formula, symmetry, method, result
Hf3Zn4Ga2, C2/m, r2SCAN, Ga-site Vzz 4.46 ×10²¹ V/m²; asymmetry parameter η of the Ga EFG tensor 0.02; Ga quadrupolar coupling magnitude 18.4 MHz; maximum gallium nuclear quadrupole resonance (NQR) frequency 9.22 MHz
K2TiOS2, C2/c, r2SCAN, K-site Vzz 1.88 ×10²¹ V/m²; asymmetry parameter η of the K EFG tensor 0.62; K quadrupolar coupling magnitude 2.75 MHz; maximum potassium nuclear quadrupole resonance (NQR) frequency 1.46 MHz; Ti-site Vzz 3.74 ×10²¹ V/m²; asymmetry parameter η of the Ti EFG tensor 0.77
KPbAs, P63mc, r2SCAN+rVV10, K-site Vzz -0.42 ×10²¹ V/m²; asymmetry parameter η of the K EFG tensor 0.00; K quadrupolar coupling magnitude 0.619 MHz; maximum potassium nuclear quadrupole resonance (NQR) frequency 0.309 MHz; Pb-site Vzz -25.3 ×10²¹ V/m²; asymmetry parameter η of the Pb EFG tensor 0.00
monoclinic Br6 Pu1 Ti1, "C2/m, #12", r2SCAN+U+rVV10, Ti-site Vzz 8.94 ×10²¹ V/m²; asymmetry parameter η of the Ti EFG tensor 0.06; Ti quadrupolar coupling magnitude 53.4 MHz; maximum titanium nuclear quadrupole resonance (NQR) frequency 11.4 MHz